| Compound | Symmetry | Case | Theory | Remark | Result |
|---|---|---|---|---|---|
| kesterite-type CZGeS | - | +3% biaxial strain in the (100) plane | PET-OMAD-S+D3(BJ) (machine-learned potential) | - | E$_{strained}$ − E$_{unstrained}$ 8.440 meV per atom; average in-plane stress (tensile positive) 2.574 GPa |
| Tl$_{2}$PbZrSe$_{4}$ | C2/c, No. 15 | - | r2SCAN+SOC | The undoped crystal's own electrons and holes change the coefficient by 10 μV/K or more up to 10¹⁸ per cm³ at 900 K, and the second set's often at heavier doping and lower temperature too. Those values hang on the gap, and on giving electrons and holes the same relaxation time. r2SCAN usually makes a gap too narrow. HSE06 gives these bands a gap of 0.82 eV | undoped Seebeck coefficient α at 300 K (scattering rate ∝ DOS) 285 μV K⁻¹; undoped Seebeck coefficient α at 600 K (scattering rate ∝ DOS) 188 μV K⁻¹; undoped Seebeck coefficient α at 900 K (scattering rate ∝ DOS) 185 μV K⁻¹ |
| Hg4BeSe5 | I-4 | - | GW (G₀W₀@HSE06) | - | calculated smallest valence-to-conduction band separation at the same k-point 0.84 eV; spectral weight of the quasiparticle peak at the VBM 0.76; Z$_{CBM}$ 0.79; calculated band-gap energy (incl. SOC) 0.74 eV; calculated minimum direct band gap with spin-orbit coupling 0.74 eV |
| PbMg$_{3}$SeTe$_{3}$ | Pmm2, No. 25 | - | PET-OMat-S+D3(BJ) (machine-learned potential) | - | atomic volume 34 Å^3/atom |
| Ir$_{2}$ZrAl | I4/mmm, No. 139 | - | r²SCAN | - | second-order elastic constant C$_{11}$ 318 GPa; second-order elastic constant C$_{12}$ 194 GPa; second-order elastic constant C$_{13}$ 163 GPa; second-order elastic constant C$_{33}$ 369 GPa; second-order elastic constant C$_{44}$ 106 GPa; second-order elastic constant C$_{66}$ 165 GPa |
| RuRhGa$_{2}$ (110) | Fm$\bar{3}$m, No. 225 | RuRhGa$_{2}$ termination above RuRhGa$_{2}$ | r²SCAN | - | scalar surface stress ½ Tr f (positive if tensile) 3.3 N/m |
| SrMn$_{4}$Sb$_{12}$ | Im$\bar{3}$, No. 204 | - | r²SCAN | - | Mn spin moment magnitude (with SOC) 3.68 μ_B |
| VCo$_{5}$Ga$_{4}$ | P4/mmm, No. 123 | - | r²SCAN | - | mean Bader atomic volume of vanadium 9.5 Å^3; mean Bader atomic volume of cobalt 12.3 Å^3; mean Bader atomic volume of gallium 11.7 Å^3 |
| DyCuSn | P6$_{3}$mc, No. 186 | - | r²SCAN | - | PDOS(E$_{F}$) of dysprosium 5d orbitals per eV per atom of Dy 0.21; PDOS(E$_{F}$) of copper 3d orbitals per eV per atom of Cu 0.037; PDOS(E$_{F}$) of tin 5s orbitals per eV per atom of Sn 0.002; PDOS(E$_{F}$) of tin 5p orbitals per eV per atom of Sn 0.071 |
| YCo$_{4}$Zn$_{8}$ | I4/mmm, No. 139 | - | r²SCAN | - | magnetisation μ$_{0M}$ 0.37 T; Fermi-level spin polarization 2 % |
| LaY$_{2}$ZrO | P4/mmm, No. 123 | - | r²SCAN | - | ε′(633 nm) -7.1; imaginary permittivity ε″ at 633 nm 18 |
| CdTl$_{2}$SnPo$_{4}$ | I$\bar{4}$2m, No. 121 | - | r2SCAN+rVV10 | - | effective mass of conduction electrons within the a–b plane 0.16 m0; electron effective mass along c 0.12 m0 |
| GaAl2N3 | Cc | - | r²SCAN | - | hull distance 18 meV per atom; cohesive energy (E$_{coh}$) 5.35 eV atom⁻¹; density ρ 4.27 g cm⁻³ |
| Zn$_{2}$SiSe$_{4}$ | I$\bar{4}$2m, No. 121 | CB electrons | HSE06+SOC | - | peak relaxation-time-normalized power factor at 300 K 3.0 ×10¹⁰ W/(m K² s); peak relaxation-time-normalized power factor at 600 K 15 ×10¹⁰ W/(m K² s); peak relaxation-time-normalized power factor at 900 K 36 ×10¹⁰ W/(m K² s) |
| TlNbOBr$_{4}$ | C2, No. 5 | ultrathin sheet, 2 layers | SCAN+rVV10 | - | CBM depth below vacuum 5.5 eV |
| C$_{4}$H$_{8}$CdCl$_{2}$N$_{8}$ | P2$_{1}$/c, No. 14 | - | r2SCAN+rVV10 shifted to the HSE06 gap | - | direct-transition absorption onset at α = 1 × 10⁴ cm⁻¹ 5.63 eV; calculated absorption threshold measured from the band-gap energy 0.37 eV; direct-transition absorption onset at α = 10 × 10⁴ cm⁻¹ 5.79 eV; coefficient of direct absorption for 589 nm light 0.00 per μm; ideal solar conversion efficiency of a 0.5 micron thick PV cell without phonon-assisted absorption 0.0 % |